Computed values

Formula & Space group & Functional & Remark & Result \\
\hline
ScNb$_{3}$S$_{6}$ & P6$_{3}$22, no. 182 & HSE06 & - & calculated minimum vertical gap between the valence and conduction bands 1.18 eV; calculated band gap including spin-orbit coupling 0.72 eV \\
Y$_{4}$SnAsSe$_{2}$ & P2/m, no. 10 & r2SCAN+rVV10 & - & mean net atomic charge of Y from Bader analysis 1.74 e; mean net atomic charge of Sn from Bader analysis -1.95 e; mean net atomic charge of As from Bader analysis -1.93 e; mean net atomic charge of Se from Bader analysis -1.53 e \\
CrRh$_{6}$Zn$_{5}$ & Cmmm, no. 65 & r2SCAN & - & Cr magnetic moment 2.57 μ_B \\
Ba$_{2}$CaRuO$_{6}$ & I4/m, no. 87 & SevenNet-l3i5 (machine-learned potential) & not the ground state & Hill shear modulus 38.03 GPa; isotropic Young's modulus in the Voigt–Reuss–Hill (VRH) scheme 102.3 GPa; elastic constant C$_{11}$ 173.2 GPa; elastic constant C$_{12}$ 80.57 GPa; elastic constant C$_{13}$ 74.45 GPa; elastic constant C$_{33}$ 184.2 GPa \\
BaCaSn & Pnma & r2SCAN & - & square root of the per-axis mean-square displacement (MSD) of Ba at 298 K 0.127 Å; square root of the per-axis mean-square displacement (MSD) of Ca at 298 K 0.118 Å; square root of the per-axis mean-square displacement (MSD) of Sn at 298 K 0.110 Å \\
Ba$_{2}$SiTe$_{2}$S$_{2}$ & P2$_{1}$/m, no. 11 & r2SCAN+rVV10 & - & square root of the per-axis mean-square displacement (MSD) of Ba at 0 K 0.042 Å; square root of the per-axis mean-square displacement (MSD) of Si at 0 K 0.050 Å; square root of the per-axis mean-square displacement (MSD) of Te at 0 K 0.044 Å; square root of the per-axis mean-square displacement (MSD) of S at 0 K 0.055 Å \\
SrGe$_{3}$S$_{4}$ & Pm, no. 6 & r2SCAN & - & average phonon frequency of the Sr atoms 117 cm⁻¹; average phonon frequency of the Ge atoms 133 cm⁻¹; average phonon frequency of the S atoms 216 cm⁻¹ \\
V$_{2}$Si & Pnma, no. 62 & r2SCAN & - & orbital-resolved DOS at E$_{F}$ for V 3d (eV⁻¹ per V atom) 0.35; orbital-resolved DOS at E$_{F}$ for Si 3p (eV⁻¹ per Si atom) 0.025 \\